First-principles data

Q: What does DFT (r2SCAN) give for intermetallic ZrRhPd in #65?
A: The Vzz at the Zr nucleus is -2.29 ×10²¹ V/m², the η of the EFG at Zr is 0.94, the Zr quadrupolar coupling constant CQ (absolute value) is 9.74 MHz, the highest Zr NQR frequency is 2.60 MHz, the Vzz at the Rh nucleus is -7.68 ×10²¹ V/m² and the η of the EFG at Rh is 0.47.

Task: estimate the r2SCAN+rVV10 result for NaIn5Br6 (sodium indium bromide) in #12.
Answer: Vzz at the Na nucleus 0.90 ×10²¹ V/m², η of the EFG at Na 0.30, Na quadrupolar coupling constant CQ (absolute value) 2.26 MHz and highest Na NQR frequency 1.15 MHz

Q: What does DFT (r2SCAN) give for rhodium(III) fluoride in #227?
A: The Vzz at the Rh nucleus is 2.99 ×10²¹ V/m², the η of the EFG at Rh is 0.00, the Vzz at the F nucleus is 18.3 ×10²¹ V/m² and the η of the EFG at F is 0.71.

Q: What does r2SCAN+rVV10 give for C4H7NO6P2S2 in P-1?
A: The Vzz at the N nucleus is 3.53 ×10²¹ V/m², the η of the EFG at N is 0.51, the N quadrupolar coupling constant CQ (absolute value) is 1.74 MHz and the highest N NQR frequency is 1.53 MHz.

Task: estimate the DFT (r2SCAN) result for Y3CuAu2Cd2In in #38.
Answer: Vzz at the In nucleus -5.78 ×10²¹ V/m², η of the EFG at In 0.06, In quadrupolar coupling constant CQ (absolute value) 108 MHz and highest In NQR frequency 18.0 MHz

Q: What does DFT (r2SCAN) give for SrCd2Ga2 in I4/mmm?
A: The Vzz at the Ga nucleus is -0.66 ×10²¹ V/m², the η of the EFG at Ga is 0.00, the Ga quadrupolar coupling constant CQ (absolute value) is 2.71 MHz and the highest Ga NQR frequency is 1.36 MHz.

Task: estimate the r2SCAN+rVV10 result for AgTi2Te4 (silver titanium telluride) in #10.
Answer: Vzz at the Ag nucleus -1.69 ×10²¹ V/m² and η of the EFG at Ag 0.95

Task: estimate the r2SCAN+U result for LiCoBO3 in #2.
Answer: Vzz at the Li nucleus 0.11 ×10²¹ V/m², η of the EFG at Li 0.44, Li quadrupolar coupling constant CQ (absolute value) 0.107 MHz, highest Li NQR frequency 0.055 MHz, Vzz at the Co nucleus -4.98 ×10²¹ V/m² and η of the EFG at Co 0.13

Task: estimate the r2SCAN+rVV10 result for lecontite (NH4NaSO4·2H2O).
Answer: Vzz at the Na nucleus 0.65 ×10²¹ V/m², η of the EFG at Na 0.81, Na quadrupolar coupling constant CQ (absolute value) 1.64 MHz, highest Na NQR frequency 0.903 MHz, Vzz at the N nucleus 0.132 ×10²¹ V/m² and η of the EFG at N 0.81

Q: What does DFT (r2SCAN) give for La10Ge3Bi3 in P-62m?
A: The Vzz at the Ge nucleus is 5.26 ×10²¹ V/m², the η of the EFG at Ge is 0.75, the Ge quadrupolar coupling constant CQ (absolute value) is 24.9 MHz, the highest Ge NQR frequency is 3.96 MHz, the Vzz at the Bi nucleus is 18.5 ×10²¹ V/m² and the η of the EFG at Bi is 0.04.

Task: estimate the DFT (r2SCAN) result for Ca2GeAs2 in #14.
Answer: Vzz at the Ge nucleus 12.3 ×10²¹ V/m², η of the EFG at Ge 0.60, Ge quadrupolar coupling constant CQ (absolute value) 58.4 MHz and highest Ge NQR frequency 9.44 MHz

Task: estimate the r2SCAN+rVV10 result for NaLiPaBr6 in P-31c.
Answer: Vzz at the Na nucleus -0.023 ×10²¹ V/m², η of the EFG at Na 0.00, Na quadrupolar coupling constant CQ (absolute value) 0.058 MHz, highest Na NQR frequency 0.029 MHz, Vzz at the Li nucleus -0.009 ×10²¹ V/m² and η of the EFG at Li 0.00

Q: What does DFT (r2SCAN) give for CsPaV2O8 (cesium protactinium vanadium oxide) in #164?
A: The Vzz at the Cs nucleus is -1.13 ×10²¹ V/m², the η of the EFG at Cs is 0.00, the Cs quadrupolar coupling constant CQ (absolute value) is 0.094 MHz, the highest Cs NQR frequency is 0.020 MHz, the Vzz at the Pa nucleus is -17.6 ×10²¹ V/m² and the η of the EFG at Pa is 0.00.

Task: estimate the DFT (r2SCAN) result for Pb5V3O12F in P63/m.
Answer: Vzz at the V nucleus -1.98 ×10²¹ V/m², η of the EFG at V 0.57, V quadrupolar coupling constant CQ (absolute value) 2.49 MHz, highest V NQR frequency 0.515 MHz, Vzz at the F nucleus -3.52 ×10²¹ V/m² and η of the EFG at F 0.00

Task: estimate the DFT (r2SCAN) result for ScGeO in P4/nmm.
Answer: Vzz at the Sc nucleus 2.48 ×10²¹ V/m², η of the EFG at Sc 0.00, Sc quadrupolar coupling constant CQ (absolute value) 13.2 MHz, highest Sc NQR frequency 2.83 MHz, Vzz at the Ge nucleus -10.7 ×10²¹ V/m² and η of the EFG at Ge 0.00

Task: estimate the DFT (r2SCAN) result for intermetallic NbRh4Pt4 in #139.
Answer: Vzz at the Nb nucleus -1.55 ×10²¹ V/m², η of the EFG at Nb 0.00, Nb quadrupolar coupling constant CQ (absolute value) 12.0 MHz, highest Nb NQR frequency 1.99 MHz, Vzz at the Rh nucleus -1.71 ×10²¹ V/m² and η of the EFG at Rh 0.24

Task: estimate the DFT (r2SCAN) result for K2LiIF6 in #2.
Answer: Vzz at the K nucleus -2.33 ×10²¹ V/m², η of the EFG at K 0.61, K quadrupolar coupling constant CQ (absolute value) 3.39 MHz, highest K NQR frequency 1.80 MHz, Vzz at the Li nucleus -0.54 ×10²¹ V/m² and η of the EFG at Li 0.34

Task: estimate the r2SCAN+rVV10 result for C34H20CaO8 in P-1.
Answer: Vzz at the Ca nucleus -1.48 ×10²¹ V/m², η of the EFG at Ca 0.67, Ca quadrupolar coupling constant CQ (absolute value) 1.46 MHz and highest Ca NQR frequency 0.297 MHz

Task: estimate the DFT (r2SCAN) result for intermetallic La4Au3Ga in #25.
Answer: Vzz at the Ga nucleus 2.24 ×10²¹ V/m², η of the EFG at Ga 0.76, Ga quadrupolar coupling constant CQ (absolute value) 9.27 MHz and highest Ga NQR frequency 5.06 MHz

Task: estimate the DFT (r2SCAN) result for ordered Hf0.5Ti0.5Fe2 in #164.
Answer: Vzz at the Hf nucleus 1.28 ×10²¹ V/m², η of the EFG at Hf 0.00, Hf quadrupolar coupling constant CQ (absolute value) 104 MHz, highest Hf NQR frequency 22.4 MHz, Vzz at the Ti nucleus -0.55 ×10²¹ V/m² and η of the EFG at Ti 0.00

Q: What does DFT (r2SCAN) give for Pr4Mn2As5 (praseodymium manganese arsenide) in #164?
A: The Vzz at the Mn nucleus is -1.36 ×10²¹ V/m², the η of the EFG at Mn is 0.00, the Mn quadrupolar coupling constant CQ (absolute value) is 10.8 MHz and the highest Mn NQR frequency is 3.24 MHz.

Q: What does DFT (r2SCAN) give for Rb2Pb(SeO3)2 in #166?
A: The Vzz at the Se nucleus is -33.4 ×10²¹ V/m², the η of the EFG at Se is 0.00, the Vzz at the O nucleus is 13.4 ×10²¹ V/m², the η of the EFG at O is 0.03, the O quadrupolar coupling constant CQ (absolute value) is 8.27 MHz and the highest O NQR frequency is 2.48 MHz.

Q: What does r2SCAN+rVV10 give for KLiScBr5 in C2/c?
A: The Vzz at the K nucleus is 1.87 ×10²¹ V/m², the η of the EFG at K is 0.75, the K quadrupolar coupling constant CQ (absolute value) is 2.73 MHz, the highest K NQR frequency is 1.49 MHz, the Vzz at the Li nucleus is 0.033 ×10²¹ V/m² and the η of the EFG at Li is 0.54.

Q: What does r2SCAN+rVV10 give for Ga4SnTe7 (gallium tin telluride) in #31?
A: The Vzz at the Sn nucleus is -11.7 ×10²¹ V/m² and the η of the EFG at Sn is 0.86.

Q: What does r2SCAN+rVV10 give for C8H24MnN2Se10Sn4 in I-4?
A: The Vzz at the Mn nucleus is 3.72 ×10²¹ V/m², the η of the EFG at Mn is 0.00, the Mn quadrupolar coupling constant CQ (absolute value) is 29.6 MHz, the highest Mn NQR frequency is 8.89 MHz, the Vzz at the Sn nucleus is -7.24 ×10²¹ V/m² and the η of the EFG at Sn is 0.31.

Q: What does DFT (r2SCAN) give for ZrCu4Ge2 (zirconium copper germanide) in #136?
A: The Vzz at the Zr nucleus is 2.07 ×10²¹ V/m², the η of the EFG at Zr is 0.27, the Zr quadrupolar coupling constant CQ (absolute value) is 8.81 MHz, the highest Zr NQR frequency is 2.60 MHz, the Vzz at the Cu nucleus is -0.92 ×10²¹ V/m² and the η of the EFG at Cu is 0.92.

Q: What does DFT (r2SCAN) give for La2MnInS5 (lanthanum manganese indium sulfide) in #36?
A: The Vzz at the Mn nucleus is 4.58 ×10²¹ V/m², the η of the EFG at Mn is 0.36, the Mn quadrupolar coupling constant CQ (absolute value) is 36.6 MHz, the highest Mn NQR frequency is 10.7 MHz, the Vzz at the In nucleus is 1.93 ×10²¹ V/m² and the η of the EFG at In is 0.17.

Q: What does DFT (r2SCAN) give for LaY11 in P6/mmm?
A: The Vzz at the La nucleus is 12.3 ×10²¹ V/m², the η of the EFG at La is 0.27, the La quadrupolar coupling constant CQ (absolute value) is 61.1 MHz and the highest La NQR frequency is 13.0 MHz.

Task: estimate the r2SCAN+rVV10 result for LiSbAt4 in C2/m.
Answer: Vzz at the Li nucleus 0.069 ×10²¹ V/m², η of the EFG at Li 0.03, Li quadrupolar coupling constant CQ (absolute value) 0.067 MHz, highest Li NQR frequency 0.033 MHz, Vzz at the Sb nucleus -10.4 ×10²¹ V/m² and η of the EFG at Sb 0.14

Q: What does DFT (r2SCAN) give for Hf4C2BiTe in #187?
A: The Vzz at the Te nucleus is 14.8 ×10²¹ V/m² and the η of the EFG at Te is 0.00.

Q: What does DFT (r2SCAN) give for intermetallic La6ZnAl3 in #11?
A: The Vzz at the Zn nucleus is 0.70 ×10²¹ V/m², the η of the EFG at Zn is 0.79, the Zn quadrupolar coupling constant CQ (absolute value) is 2.06 MHz and the highest Zn NQR frequency is 0.563 MHz.

Q: What does DFT (r2SCAN) give for intermetallic ScRhIrSn in #119?
A: The Vzz at the Sn nucleus is 0.92 ×10²¹ V/m² and the η of the EFG at Sn is 0.00.